Simulation summary

Ba3Fe3SbSi2O14 (P321) was studied in r2SCAN+U (remark: the magnetic order is undecided), where its magnetic moment per formula unit equals 5.00 μB.